HfPd5Ag2 intermetallic (space group I4/mmm)
functional: DFT-r2SCAN
energy above hull: 0.0 meV/atom
cohesive energy: 4.57 eV/atom
states at Fermi level: 0.32 per eV per atom
unenhanced Sommerfeld coefficient: 6.08 mJ/(mol K²)
density: 12.05 g/cm³
formation energy with spin-orbit coupling: -0.491 eV/atom

MgTiRuIr (space group F-43m)
functional: DFT-r2SCAN
energy above hull: 45 meV/atom
cohesive energy: 5.58 eV/atom
states at Fermi level: 0.66 per eV per atom
unenhanced Sommerfeld coefficient: 6.20 mJ/(mol K²)
density: 10.44 g/cm³
formation energy with spin-orbit coupling: -0.618 eV/atom

ScAlIr2 (space group P4/mmm)
functional: PET-OMAD-S (machine-learned potential)
mean linear thermal expansion coefficient at 300 K: 7.658 10⁻⁶/K
mean Grüneisen parameter at 300 K: 1.792
heat capacity at constant pressure at 300 K: 91.96 J/(mol K)
entropy at 298.15 K: 114.80 J/(mol K)

Nb2NiAl3 intermetallic (space group P6_3/mmc)
functional: DFT-r2SCAN
energy above hull: 0.0 meV/atom
cohesive energy: 5.29 eV/atom
states at Fermi level: 0.27 per eV per atom
unenhanced Sommerfeld coefficient: 3.84 mJ/(mol K²)
density: 6.09 g/cm³

La8Bi3Te4Se (space group R-3m)
functional: r²SCAN+rVV10
energy above hull: 17 meV/atom
cohesive energy: 5.08 eV/atom
states at Fermi level: 0.45 per eV per atom
unenhanced Sommerfeld coefficient: 16.8 mJ/(mol K²)
density: 7.10 g/cm³
formation energy with spin-orbit coupling: -1.687 eV/atom

RuPt3Ni2 intermetallic (space group P3m1)
functional: PBEsol+DMFT
electronic heat capacity coefficient γ: 43.386 mJ/(mol K²)

Zr6InBi2 (space group P-62m)
functional: DFT-r2SCAN
energy above hull: 13 meV/atom
cohesive energy: 4.95 eV/atom
states at Fermi level: 0.34 per eV per atom
unenhanced Sommerfeld coefficient: 7.29 mJ/(mol K²)
density: 8.40 g/cm³
formation energy with spin-orbit coupling: -0.367 eV/atom

Ru5Ir intermetallic (space group P-62m)
functional: DFT-r2SCAN
energy above hull: 0.0 meV/atom
cohesive energy: 6.47 eV/atom
states at Fermi level: 0.72 per eV per atom
unenhanced Sommerfeld coefficient: 10.20 mJ/(mol K²)
density: 14.19 g/cm³
formation energy with spin-orbit coupling: -0.042 eV/atom

Pd7Ga3 with Fe on 6 of 14 Pd sites
functional: DFT-r2SCAN
remark: it fails the test of stability
volume change on forming from the elements: -8.91 %
heat of formation: -0.3341 eV/atom
energy above competing phases: 0.1277 eV/atom

FeIr3 intermetallic (space group Pm-3m)
functional: PBEsol+DMFT
remark: not the ground state
electronic heat capacity coefficient γ: 13.744 mJ/(mol K²)

β-TaNO (space group P2_1/c)
functional: PET-OMAD-S (machine-learned potential)
lowest optical phonon at the zone centre (negative if imaginary): 130.1 cm⁻¹
mean linear thermal expansion coefficient at 300 K: 3.795 10⁻⁶/K
mean Grüneisen parameter at 300 K: 1.138
heat capacity at constant pressure at 300 K: 53.67 J/(mol K)
entropy at 298.15 K: 49.62 J/(mol K)

Pt2Pd2Ni5 intermetallic (space group C2/m), (1 0 0) surface plane, 10.4 Å film
functional: PBEsol+DMFT
electronic heat capacity coefficient γ: 119.34 mJ/(mol K²)

a-Ge–As–Se (25 at.% Ge, 40 at.% As and 35 at.% Se)
functional: r²SCAN+rVV10
remark: a learned potential made the glass
vibrational entropy at 300 K: 4.63 k_B per atom
zero-point energy: 28.4 meV/atom

CuMn(PO4)2 (space group P21/m)
functional: r²SCAN+U
energy above hull: 52 meV/atom
states at Fermi level: 0.10 per eV per atom
unenhanced Sommerfeld coefficient: 2.8 mJ/(mol K²)
density: 3.52 g/cm³

europium palladium silicide EuPdSi (space group P2_13)
functional: DFT-r2SCAN
energy above hull: 0.0 meV/atom
cohesive energy: 4.50 eV/atom
states at Fermi level: 0.48 per eV per atom
unenhanced Sommerfeld coefficient: 3.36 mJ/(mol K²)
density: 7.17 g/cm³

barium cobalt nickel germanide BaCoNiGe2 (space group I-4m2)
functional: DFT-r2SCAN
energy above hull: 30 meV/atom
cohesive energy: 4.26 eV/atom
states at Fermi level: 0.40 per eV per atom
unenhanced Sommerfeld coefficient: 4.65 mJ/(mol K²)
density: 6.56 g/cm³